r2SCAN+D4 gives Al₂Hg₃Br₈ (No. 2) a unit-cell volume (13 atoms) of 442.6 Å³ and a volume per atom of 34.05 Å³.
mBEEF predicts that InPbTe2 (P4/mmm) has a volume of the unit cell (4 atoms) of 129.7 Å³.
PBEsol gives AgLaO₃ (No. 40) a unit cell volume (20 atoms) of 293.6 Å³ and a volume per atom of 14.68 Å³.
PBEsol predicts that Hg₃SSe₂ (No. 156) has a conventional cell volume (Z = 2) of 332.1 Å³.
r2SCAN+rVV10 gives Cd₁₀Ag₁₄Cs₃ (No. 147) a cell volume (27 atoms) of 742.8 Å³.
r2SCAN+rVV10 predicts that Nb3S4 (Pnnm) has a unit-cell volume of 245.0 Å³ and a number of atoms in the cell of 14.
r²SCAN predicts that Rh₂GaBa₅O₁₁ (No. 62) has a cell volume V of 1218 Å³ and a number of formula units Z of 4.
PBE predicts that Pt₂Sb (No. 129) has a unit cell volume (Z = 2) of 111.8 Å³.